r2SCAN+rVV10 gives F-43m BP(110) on F-43m GaAs(110) a work of interfacial separation of 1.55 J m⁻², a d_min (film–substrate) of 2.06 Å and an interface dipole of 0.925 eV.
r2SCAN+rVV10 predicts that P63/mmc Ru(10-11) on R-3 Pd20Te7(11-20) has a work of interfacial separation of 3.43 J m⁻², a d_min (film–substrate) of 2.53 Å and a contact potential difference Φ(Ru) − Φ(Pd20Te7) of 0.171 eV.
r2SCAN+rVV10 gives P21/m MoTe2(001) on I4/mmm Na2HgO2(001) (remark: this method failed a lab check: work of separation) a work of interfacial separation of 0.30 J m⁻².
r2SCAN+rVV10 gives orthorhombic TiSi(001) covered by hexagonal Tm(10-11) a work of interfacial separation of 3.01 J m⁻², a d_min (film–substrate) of 2.76 Å and a contact potential difference Φ(Tm) − Φ(TiSi) of -0.715 eV.
r2SCAN+rVV10 predicts that fluorite CaF2(111) covered by β-Mo2N(101) (remark: this method failed a lab check: work of separation) has a work of interfacial separation of 0.782 J m⁻².
r2SCAN+rVV10 predicts that orthorhombic Y3GaO6(110) covered by cubic RuAl(110) (remark: this method failed a lab check: work of separation) has a work of interfacial separation of 1.32 J m⁻².
r2SCAN+rVV10 gives F-43m InAs(100) on Pnma BiCuS2(001) a work of interfacial separation of 0.43 J m⁻² and a d_min (film–substrate) of 2.44 Å.
r2SCAN+rVV10 gives Pnma PrScO3(001) on Fd-3m Ge(110), fit 2 a work of interfacial separation of 1.45 J m⁻², a d_min (film–substrate) of 1.92 Å and an interface dipole of -1.71 eV.
r2SCAN+rVV10 gives hexagonal WN(10-12) covered by hexagonal MoN(10-10) a work of interfacial separation of 4.71 J m⁻² and a d_min (film–substrate) of 1.88 Å.
r2SCAN+rVV10 gives tetragonal MgF2(100) covered by cubic ZrN(100) (remark: this method failed a lab check: work of separation) a work of interfacial separation of 0.598 J m⁻².
r2SCAN+rVV10 predicts that tetragonal CuGaS2(110) covered by tetragonal HgCdTe2(100) [zincblende (110)], lattice match 2 has a work of interfacial separation of 0.289 J m⁻², a d_min (film–substrate) of 2.61 Å and an interface dipole of -0.467 eV.
r2SCAN+rVV10 predicts that Fm-3m TbN(100) on F-43m GaSb(110) has a work of interfacial separation of 0.58 J m⁻², a d_min (film–substrate) of 1.99 Å and an interface dipole of -1.76 eV.
r2SCAN+rVV10 predicts that TiVS4 in bilayer form (remark: this method failed a lab check: work of separation) has an interlayer separation energy of 0.346 J m⁻².
r2SCAN+rVV10 gives WC-type ZrTe(10-10) covered by cubic TiN(100) a work of interfacial separation of 0.696 J m⁻², a d_min (film–substrate) of 3.13 Å and a contact potential difference Φ(TiN) − Φ(ZrTe) of -1.75 eV.
r2SCAN+rVV10 predicts that hexagonal BN(0001) covered by orthorhombic GeSe(100) has a work of interfacial separation of 0.34 J m⁻², a d_min (film–substrate) of 3.44 Å and an interface dipole of 0.27 eV.
r2SCAN+rVV10 predicts that tetragonal MgF2(100) covered by hexagonal Tb(0001) (remark: this method failed a lab check: work of separation) has a work of interfacial separation of 0.95 J m⁻².
r2SCAN+rVV10 predicts that zircon-type TbVO4(110) covered by hexagonal GaN(10-10) has a work of interfacial separation of 1.06 J m⁻², a d_min (film–substrate) of 1.87 Å and an interface dipole of -0.850 eV.
r2SCAN+rVV10 predicts that rhombohedral CuRhO2(10-11) covered by antifluorite Li2O(111) has a work of interfacial separation of 1.00 J m⁻², a d_min (film–substrate) of 1.87 Å and an interface dipole of -2.46 eV.
r2SCAN+rVV10 predicts that pyrochlore La2Zr2O7(110) covered by hexagonal NdGa2(0001) (remark: this method failed a lab check: work of separation) has a work of interfacial separation of 1.05 J m⁻².
r2SCAN+rVV10 predicts that Im-3m Mo(110) on Fm-3m BaF2(111), fit 2 (remark: this method failed a lab check: work of separation) has a work of interfacial separation of 0.615 J m⁻².
r2SCAN+rVV10 predicts that orthorhombic BaCu2Se2(100) covered by rhombohedral MoB2(10-14) (remark: this method failed a lab check: work of separation) has a work of interfacial separation of 2.04 J m⁻².
r2SCAN+rVV10 gives P42/mnm MoO2(101) on P63/mmc RhTe(10-10) a work of interfacial separation of 0.71 J m⁻² and a d_min (film–substrate) of 2.76 Å.
r2SCAN+rVV10 gives I4/mmm NbGa3(001) on R-3m Bi2Te3(0001) (remark: this method failed a lab check: work of separation) a work of interfacial separation of 0.92 J m⁻².
r2SCAN+rVV10 predicts that tetragonal SnO2(110) covered by L12 ScRh3(110) (remark: this method failed a lab check: work of separation) has a work of interfacial separation of 2.20 J m⁻².
r2SCAN+rVV10 predicts that Cu(001) in contact with TiO2(110) (brookite type) (remark: this method failed a lab check: a work of adhesion's change between two substrates) has a work of separation (WoS) of 0.91 J m⁻², a min(W_sep, 2γ_metal) of 0.91 J m⁻² and a Young's contact angle of 123 deg.
r2SCAN+rVV10 predicts that tetragonal FePd(101) covered by cubic Ir(111) has a work of interfacial separation of 4.81 J m⁻², a d_min (film–substrate) of 2.63 Å and a contact potential difference Φ(Ir) − Φ(FePd) of 0.929 eV.
r2SCAN+rVV10 gives monoclinic SrBi2O4(100) covered by cubic Bi2Sn2O7(110) a work of interfacial separation of 0.49 J m⁻², a d_min (film–substrate) of 2.11 Å and an interface dipole of 1.20 eV.
r2SCAN+rVV10 predicts that cubic PbS(100) covered by rock-salt MgO(100) has a work of interfacial separation of 0.51 J m⁻², a d_min (film–substrate) of 2.98 Å and an interface dipole of 0.10 eV.
r2SCAN+rVV10 predicts that hexagonal BN(0001) covered by tetragonal CuMnAs(100) (remark: this method failed a lab check: work of separation) has a work of interfacial separation of 0.35 J m⁻².
r2SCAN+rVV10 predicts that tetragonal K2MgH4(001) covered by fluorite CaF2(110), lattice match 2 has a work of interfacial separation of 0.310 J m⁻², a d_min (film–substrate) of 2.53 Å and an interface dipole of 0.0415 eV.
r2SCAN+rVV10 gives tetragonal K2PtCl4(111) covered by rhombohedral RbNdS2(10-11) a work of interfacial separation of 0.49 J m⁻², a d_min (film–substrate) of 2.98 Å and an interface dipole of -0.28 eV.
r2SCAN+rVV10 gives orthorhombic AgCuS(001) covered by monoclinic PbTi3O7(001) a work of interfacial separation of 0.84 J m⁻² and a d_min (film–substrate) of 1.99 Å.